At the r²SCAN+rVV10 level, SnSe in Cmcm shows an ionization potential of the 2D sheet of 5.19 eV, a monolayer electron affinity of 3.34 eV, a layer thickness between outermost atomic planes of 2.19 Å, an interlayer distance in the bulk crystal of 5.74 Å and a d_min (interlayer, atom to atom) of 3.84 Å.
At the r²SCAN+rVV10 level, NaVO2(IO3)2·H2O in P2_1 shows an ionization potential of the 2D sheet of 7.70 eV, a monolayer electron affinity of 4.23 eV, a layer thickness between outermost atomic planes of 9.74 Å, an interlayer distance in the bulk crystal of 8.48 Å and a d_min (interlayer, atom to atom) of 1.92 Å.